First-principles data

crystal & symmetry & functional & result & experiment \\
\hline
HoMgGa & P-62m & r2SCAN & density 6.52 g/cm³; energy relative to competing phases -50 meV per atom; density of states at the Fermi level 0.11 per eV per atom & - \\
ZnTl2Te2 & Ibam, orthorhombic & r²SCAN+rVV10 & E_form -0.4 eV/atom & - \\
AgCs2SbCl6 double perovskite & - & WC & CBM effective mass 0.36 m_e & - \\
LiO3Br & R3m, rhombohedral & LAK & E_form -0.7 eV/atom & LiO3Br (phase not stated): formation enthalpy -356.4 kJ/mol (single crystal, 298 K) \\